Calculated properties

At the HSE06 + spin-orbit coupling level, mobile holes (h⁺) in AgBiP2S6 (P-1) shows a thermoelectric power (TEP) at 900 K with doping of 1e+18 per cubic centimetre of 711 μV K⁻¹, a thermoelectric power (TEP) at 900 K with doping of 1e+19 per cubic centimetre of 514 μV K⁻¹, a thermoelectric power (TEP) at 900 K with doping of 1e+20 per cubic centimetre of 315 μV K⁻¹ and a thermoelectric power (TEP) at 900 K with doping of 1e+21 per cubic centimetre of 121 μV K⁻¹.
At the r2SCAN meta-GGA level, Mg2WMoN4 (P-6m2) shows a stiffness matrix element C11 of 599 GPa, a stiffness matrix element C12 of 170 GPa, a stiffness matrix element C13 of 89.1 GPa, a stiffness matrix element C33 of 560 GPa and a stiffness matrix element C44 of 183 GPa.
According to HSE06 + spin-orbit coupling, holes in Cs3AuGe4 (Pmmn) has a thermoelectric power (TEP) at 900 K with doping of 1e+18 per cubic centimetre of 720 μV K⁻¹, a thermoelectric power (TEP) at 900 K with doping of 1e+19 per cubic centimetre of 538 μV K⁻¹, a thermoelectric power (TEP) at 900 K with doping of 1e+20 per cubic centimetre of 341 μV K⁻¹ and a thermoelectric power (TEP) at 900 K with doping of 1e+21 per cubic centimetre of 154 μV K⁻¹.
According to r²SCAN+rVV10 shifted to the HSE06 gap, C6H16I2N2Pd (C2/c) has a n(589 nm) at 31° from c of 1.78, a real part of the refractive index at 589 nm with the electric field 48° off the a axis of 2.04 and a refractive index nb at 589 nm of 2.14.
At the r²SCAN+rVV10 level, VS2 (vanadium disulfide) (R3) shows a barrier height for layer gliding of 0.22 meV/Å^2 and a barrier height for layer gliding (at the higher-barrier gap where there are two) of 0.24 meV/Å^2.
According to r²SCAN+rVV10, Rb2Se3 (Cmc2_1) (absolute temperature 300 K) has a grain-interior phonon thermal conductivity parallel to a at 100 nm grain size of 0.67 W/m·K, a κL ∥ b (within one 100 nm grain) of 0.58 W/m·K and a lattice thermal conductivity κL of an individual 100 nm crystallite along the c axis of 0.52 W/m·K.
At the r2SCAN meta-GGA level, Ba3Ni7Al2 (R-3m) shows a resistivity–mean free path product along the worst axis of 23.5 ×10⁻¹⁶ Ω m².
At the r2SCAN meta-GGA level, LiCuZrSeS2 (Cmcm) shows an a-axis hole effective mass of 0.21 m_e, a m*h,∥c of 0.73 m_e and a hole eff. mass (b direction) of 7.2 m_e.
According to MACE-MPA-0 (machine-learned potential), ScRhSn (Pnma) has an E_f of -0.81 eV per atom.
According to r²SCAN+rVV10, CsYZnTe3 (Cmcm) has a Cs RMS displacement per axis at 298 K of 0.159 Å, an Y RMS displacement per axis at 298 K of 0.115 Å, a Zn RMS displacement per axis at 298 K of 0.133 Å and a Te RMS displacement per axis at 298 K of 0.116 Å.
At the r2SCAN meta-GGA level, SrPt2AlSi (P4/nmm) (remark: metallic, and in good metals electrons carry most of the heat) shows a ratio of bulk to shear moduli (K/G) of 3.37, a speed of longitudinal sound waves of 4.17 km s⁻¹, a sound velocity vT (shear mode) of 1.92 km s⁻¹, an average acoustic velocity of 2.17 km s⁻¹, a θ_Debye of 242 K and a lower limit of lattice thermal conductivity of 0.63 W/m·K.
According to r2SCAN meta-GGA, CaAc2TcO6 (P2_1/c) has a Weiss constant θ of -58 K.
According to MACE-MPA-0 (machine-learned potential), KRbAl2Si2 (P4mm) has a wavenumber of the lowest-lying optical phonon at the Brillouin zone centre (negative if imaginary) of 77.08 cm⁻¹.
According to r²SCAN+rVV10, the YF3 (010)/Sb2S3 (100) interface has an interfacial work of separation of 0.29 J/m², a shortest nearest-neighbor distance across the interface of 2.66 Å and an interface dipole Δ of 0.49 eV.
At the r²SCAN + spin-orbit coupling level, Y2CoC (Immm) shows an orbital moment μL of Y for spins parallel to the a axis of 0.000 μB, an orbital moment μL of Co for spins parallel to the a axis of 0.034 μB, an orbital moment μL of C for spins parallel to the a axis of 0.001 μB, a m_orb(Co) for M ∥ b of 0.062 μB and a m_orb(C) for M ∥ b of -0.002 μB.
At the HSE06 hybrid DFT level, a neutral O vacancy in KMnCO3F (P-6c2) (42-atom cell, from the pure elements) (remark: not the ground state; doubtful: it includes the strain energy of another functional's geometry) shows a formation enthalpy of 4.49 eV.
At the PET-OMat-S (machine-learned potential) level, In4Al2As3Sb3 (P3m1) shows an E_f of -0.15 eV per atom.
According to r2SCAN meta-GGA, Sc3Sn (Pm-3m) has an ε″ (interband, 3 eV) of 7.5 and an ε″ (interband, 5 eV) of 11.
At the r2SCAN meta-GGA level, Ca2Cu3ZnSn4 (P-4m2) shows a mean Bader basin volume V_Bader of Ca of 15.1 Å3, a mean Bader basin volume V_Bader of Cu of 18.6 Å3, a mean Bader basin volume V_Bader of Zn of 17.9 Å3 and a mean Bader basin volume V_Bader of Sn of 27.5 Å3.
At the HSE06 hybrid DFT level, glassy SiYON (32.1 at.% Si, 2.8 at.% Y, 58.6 at.% O and 6.5 at.% N) (remark: a learned potential made the glass) shows a calculated band gap including tail states of 4.739 eV.
At the HSE06 hybrid DFT level, Cs4U(SCN)8 (P4/n) shows a calculated minimum vertical gap between the valence and conduction bands of 2.95 eV.
According to r2SCAN meta-GGA, Ti5CuSb2 (I4/mcm) has a calculated energy band gap of 0.00 eV.
At the r²SCAN+U level, Ba3HfV2O9 (C2) (at 600 K) shows a 50% thermal conductivity accumulation frequency at 100 nm grain size of 71 cm⁻¹ and a 90% thermal conductivity accumulation frequency at 100 nm grain size of 259 cm⁻¹.
According to r²SCAN+rVV10 with HSE06 band edges, magnesium at the copper position in Cu2ZnGeTe3S (Cm) has an ε(+/0) − Ev of 0.47 eV and an Ec − ε(+/0) of 0.02 eV.